Calculated properties

Hf5RuRh4, (110) film, about 9 Å thick, with Ni for the outermost Rh by SOGGA => DOS within ~0.2 eV of E$_{F}$ 0.891 states/eV per atom